Calculated properties

compound & symmetry & functional & result \\
\hline
NaBaBi & F-43m & PET-OMat-S (machine-learned potential) & volume of the unit cell (Z = 4) 529.9 Å³; volume per atom 44.16 Å³ \\
Cr$_{6}$FeCo$_{5}$ & Immm & DFT-PBEsol & cell volume (Z = 2) 264.3 Å³ \\
HfSc$_{3}$Ta$_{4}$Ga$_{4}$ & I4mm & PET-OMat-S (machine-learned potential) & unit cell volume 466.8 Å³; number of atoms in the cell 24 \\
ZnP$_{2}$N$_{4}$ & I$\bar{4}$2d & DFT-r2SCAN & unit-cell volume 271.0 Å³; number of atoms in the cell 28 \\
AlGaN$_{2}$ & R$\bar{3}$m & optB88-vdW & cell volume V (hexagonal axes) 108.3 Å³; number of formula units Z 3; volume per atom 9.028 Å³ \\
Ti$_{6}$Al$_{3}$CN$_{2}$ & C2/m & AM05 & volume of the unit cell (Z = 2) 317.0 Å³ \\
KAlO2 & P-3m1 & PBEsol+D3 & cell volume V (Z = 1) 44.23 Å³; volume per atom 11.06 Å³ \\
YNiGa$_{2}$ & Cmcm & DFT-r2SCAN & volume of the conventional unit cell (16 atoms) 273.7 Å³; volume per atom 17.11 Å³ \\
FeNi$_{7}$ & Fm$\bar{3}$m & DFT-PBEsol & unit-cell volume (Z = 4) 335.6 Å³ \\
U5Sb3Te & P63/mcm & DFT-PBE & unit cell volume (Z = 2) 467.6 Å³ \\
bismuth phosphide & P$\bar{6}$m2 & PBE+D3(BJ) & volume of the unit cell (2 atoms) 48.26 Å³ \\
MgAg$_{2}$ & Cmcm & PET-OMAD-S (machine-learned potential) & unit cell volume 206.3 Å³; number of atoms in the cell 12 \\
Li$_{4}$Au$_{2}$InSn & R3m & DFT-r2SCAN & unit-cell volume (hexagonal axes, 24 atoms) 408.2 Å³; volume per atom 17.01 Å³ \\
CsHf$_{16}$Si$_{16}$Sb$_{8}$Te$_{8}$ & C2/m & r2SCAN+rVV10 & unit cell volume 2313 Å³; number of formula units Z 2 \\
anatase-type zirconium oxide & - & SevenNet-0 (machine-learned potential) & cell volume 179.0 Å³; number of atoms in the cell 12 \\
Cs$_{2}$SrZn$_{2}$Se$_{3}$S & Cm & DFT-r2SCAN & unit cell volume (18 atoms) 552.3 Å³ \\
TaRh$_{6}$Sb & P4/mmm & DFT-r2SCAN & conventional cell volume (Z = 1) 118.3 Å³; volume per atom 14.79 Å³ \\
Rh3Sn & Pm-3m & DFT-PBEsol & volume of the conventional unit cell 59.52 Å³; number of formula units Z 1 \\
YPt$_{5}$Ga$_{2}$ & Fmmm & DFT-PBEsol & volume of the conventional unit cell 501.7 Å³; number of atoms in the cell 32 \\
Ga$_{2}$AsBi & P3m1 & PET-OMat-S (machine-learned potential) & unit cell volume (Z = 1) 114.8 Å³ \\
CsSmGeSe4 & P212121 & DFT-r2SCAN & unit cell volume (28 atoms) 901.6 Å³ \\
TiP2S7 & Fdd2 & DFT-r2SCAN & conventional cell volume (80 atoms) 2574 Å³; volume per atom 32.17 Å³ \\
Mo2W2Se3S5 & Cm & r2SCAN+D3(BJ) & cell volume V (24 atoms) 454.1 Å³ \\
NaMnTaO5 & C2/c, monoclinic & PBE+U & conventional cell volume (32 atoms) 439.7 Å³; volume per atom 13.74 Å³ \\